Computed values

| crystal | space group | method | m$_{e}$* [mₑ] |
|---|---|---|---|
| DyCe$_{3}$Rb$_{4}$S$_{8}$ | R$\bar{3}$m | r2SCAN+rVV10 | 1.00 |
| RhRbIO$_{6}$ | P312 | r²SCAN | 6.10 |
| Ag$_{4}$HF$_{3}$ | Pm$\bar{3}$m | MN15-L | 0.49 |
| Pb$_{2}$Ba$_{3}$Cl$_{10}$ | R$\bar{3}$m | r2SCAN+rVV10 | 1.30 |